Calculated properties

When Na₂Mn(SeO₄)₂·2H₂O [P2₁/c] is calculated with r2SCAN+U, the mean field temperature is 13 K and the Curie Weiss temperature is -13 K.